crystal	space group	functional	result
α-SrSiO3	-	MACE-MPA-0 (machine-learned potential)	conventional cell volume (Z = 12) 928.0 Å³
double perovskite Ba2MgMoO6	-	r²SCAN	cell volume V 530.5 Å³; number of atoms in the cell 40
tetragonal Cu1 Rh8	I4/mmm	GGA-PBEsol	conventional cell volume (Z = 2) 240.4 Å³
monoclinic Pd1 Sb3 V3	Cm	r2SCAN+rVV10	conventional cell volume 286.2 Å³; number of formula units Z 2